DFT results

At the HSE06 level, MgMnTeO6 in P312 shows a largest sphere-integrated Mn moment magnitude of 2.62 Bohr magnetons. At the HSE06 level, La₂HBr₃ in C2/m, no. 12 shows a largest sphere-integrated La moment magnitude of 0.11 Bohr magnetons. According to HSE06, Eu2Co(SO4)2(TeO3)2 in P-1 has a largest sphere-integrated Eu moment magnitude of 5.92 Bohr magnetons and a largest sphere-integrated Co moment magnitude of 2.59 Bohr magnetons. At the HSE06 level, Ca₃V₂O₇ in Cm, no. 8 shows a largest sphere-integrated V moment magnitude of 0.77 Bohr magnetons. According to HSE06, Cs2MnBr4Cl2 in I4/mmm has a largest sphere-integrated Mn moment magnitude of 3.39 Bohr magnetons. According to HSE06, BaInO₃ in Pm3̄m, no. 221 has a largest sphere-integrated O moment magnitude of 0.36 Bohr magnetons. According to HSE06, LiTl2VBr6 in P-1 has a largest sphere-integrated V moment magnitude of 1.83 Bohr magnetons. At the HSE06 level, LaCe₂MoN₅ in I4/mcm, no. 140 shows a largest sphere-integrated Ce moment magnitude of 0.84 Bohr magnetons.